r²SCAN predicts that barium diuranate [I41/amd] has a conventional cell volume (Z = 4) of 614.8 Å³. LDA gives Sc2GaAlAs4 [Amm2] a unit cell volume (16 atoms) of 394.9 Å³. GAM gives B1 lead sulfide a cell volume V of 229.7 Å³ and a number of formula units Z of 4. GGA-PBEsol predicts that AlSc2BP4 [Cm] has a cell volume of 298.9 Å³ and a number of formula units Z of 2.